DFT results

According to r2SCAN+U, MoTlK2F6 (P2_1/c) has a saturation magnetisation μ_0M_s of 0.19 T.
According to r²SCAN, SnIn2Rh3 (P-3m1) has a saturation magnetisation μ_0M_s of 0.086 T and an electron spin polarisation at ε_F of -13 %.